First-principles data

Formula	Symmetry	Method	Result
C$_{4}$O$_{2}$S$_{4}$	P2$_{1}$/c	DFT (LDA)	direction-averaged hole mass m$_{h}$ (harmonic mean) 3.953 m₀
Ba$_{3}$Ir$_{2}$Zn$_{7}$	I4/mmm	DFT-r2SCAN	ħω_p (intraband, unscreened) 2.10 eV; unscreened plasma energy (minimum over polarisation directions) 1.81 eV; energy of the lowest-lying plasmon 10.37 eV; opaque-surface solar absorptance α$_{sol}$ 59 %; VLT (10 nm film) 48 %; spectral width of the hyperbolic regime 0.00 eV
cubic CaF$_{2}$(110)/rhombohedral CuRhO$_{2}$(10$\bar{1}$4) interface	-	r²SCAN+rVV10 with HSE06 band edges	band offset VBM(CaF$_{2}$) − VBM(CuRhO$_{2}$) -3.07 eV; band offset CBM(CaF$_{2}$) − CBM(CuRhO$_{2}$) 4.13 eV
Hf$_{2}$TiNi$_{3}$PdAs$_{4}$	Pm	DFT-r2SCAN	intraband plasma frequency 1.10 eV; root-mean-square Fermi velocity 2.30 ×10⁵ m/s; product of resistivity and mean free path 104 ×10⁻¹⁶ Ω m²; minimum plasma energy ħω_p 0.92 eV; maximum Drude plasma frequency 1.21 eV; resistivity scaling figure of merit ρλ for the best axis 85.2 ×10⁻¹⁶ Ω m²